First-principles data

Formula; Space group; Case; Functional; Result
BiNi2F9; P321; -; MS0; "electronic density of states near the Fermi level (within about 0.4 eV) 0.151 states/eV per atom; spin polarization near the Fermi level 97.04 %; max. atomic spin moment m_s 1.063 Bohr magnetons"
orthorhombic HfWSi; Pnma; neutral W monovacancy (VW), 24-atom host supercell; DFT-HSE06; electronic density of states near the Fermi level (within about 0.4 eV) 0.285 states/eV per atom
V3GaC2; P63/mmc; -; r²SCAN+SOC; electronic density of states near the Fermi level (within about 0.4 eV) 0.520 states/eV per atom
monoclinic ordered SnSi2.5Ge1.5C2; Cm; P-for-Ge substitution (PGe) (next to 4 Si), x_P = 11.1%; DFT-PBEsol; electronic density of states near the Fermi level (within about 0.4 eV) 0.195 states/eV per atom